[HSE06] KCaBeBr₅ (C2/c, monoclinic): calculated electronic band gap = 5.89 eV
[PBEsol+DMFT] Hf₂Ir₂Co₂InSn (P4̄m2, tetragonal): calculated electronic band gap = 0.00 eV